Calculations on Ru3Ti2As2 [R3m] with r²SCAN yield a bulk over shear modulus of 2.39, a longitudinal sound speed of 6.13 km/s, a transverse sound speed of 3.18 km/s, a mean sound speed of 3.55 km/s, a Debye temperature of 429 K and a minimum lattice thermal conductivity of 1.1 W/(m K). With r²SCAN, we obtain for a neutral vacancy on the strontium sublattice (VSr) in Ga4Au4Sr3 [Immm] (strontium-rich environment) a formation energy of 3.17 eV. Calculations on AlPtPdMn [F-43m] with r²SCAN yield a shear modulus of 32.1 GPa, a Young's modulus of 90.6 GPa, a Poisson ratio of 0.41, a density of 10.9 g/cm³, a hydrostatic bulk modulus of 173 GPa and a universal anisotropy index of 25. With r2SCAN+SOC, we obtain for CdTlBr2Cl [P4/mmm] a valence spin splitting of 0.00 meV, a valence spin splitting coefficient α of 0.00 eV Å, a conduction spin splitting of 0.00 meV and a conduction spin splitting coefficient α of 0.00 eV Å. Calculations on a neutral B vacancy (site 1 of 2) in GaAlB2P4 [Cm] (32-atom cell, from the pure elements) with r2SCAN+D3(BJ) yield a formation energy of 3.43 eV. Calculations on a film of hexagonal TaSi2(0001) on TaN(10-10) [P-6m2] with r2SCAN+rVV10 yield a work of separation of 2.68 J/m², a shortest distance across of 1.82 Å and a contact potential of -0.96 eV. With r²SCAN, we obtain for Al2CO [I-42d] a volume of 11.1 Å³ per atom. Calculations on MoSc12C7 [R-3] with r²SCAN yield a states at the Fermi level per eV per atom of its element (Sc 3d) of 0.61, a states at the Fermi level per eV per atom of its element (Mo 4d) of 0.89 and a states at the Fermi level per eV per atom of its element (C 2p) of 0.12. Calculations on YAB (YAl3(BO3)4) [R32] (temperature: 300, grain: 20) with r²SCAN yield a lattice thermal conductivity in its best direction at 300 K by the Boltzmann equation in r2SCAN of 11.24 W/(m K), a mean lattice thermal conductivity with one isotope of each element at 300 K by the Boltzmann equation in r2SCAN of 10.64 W/(m K), a share of the heat-carrying phonons' scattering that is by four-phonon collisions at 300 K by the Boltzmann equation in r2SCAN of 6.4 %, a free path beyond which half of the heat is carried at 300 K by the Boltzmann equation in r2SCAN of 20.3 nm, a lattice thermal conductivity along a at 300 K by the Boltzmann equation in r2SCAN of 10.26 W/(m K) and a lattice thermal conductivity along b at 300 K by the Boltzmann equation in r2SCAN of 10.26 W/(m K). In experiments on YAl3(BO3)4 (R32), the thermal conductivity is 11.591 W/(m K) (single crystal, along c). With r²SCAN, we obtain for the (11-20) surface of CdCN2 [R-3m] (ending in CdCN2 over CdCN2) a surface energy of 0.57 J/m². Calculations on In31AsSe32S16 [Cm] with HSEsol yield a theoretical band gap of 1.90 eV. With r²SCAN, we obtain for AcYO2S [P4mm] a mean electron effective mass of 0.93 electron masses.